Task: estimate the r2SCAN+rVV10 result for Y$_{6}$Ge$_{2}$SiTe$_{3}$ in C2/m.
Answer: energy above the ground-state hull 6 meV/atom, crystal binding energy relative to isolated atoms 5.27 eV per atom, total DOS at the Fermi energy 0.11 per eV per atom, bare linear specific-heat coefficient γ$_{b}$ 3.1 mJ/(mol K²), crystal density 5.51 g/cm^3 and spin-orbit-corrected formation energy per atom -1.386 eV per atom

Task: estimate the PBEsol+DMFT result for Hf$_{2}$CoAl$_{3}$ in Cmmm (on the lattice of Ti2CoAl3).
Answer: γ 13.290 mJ/(mol K²)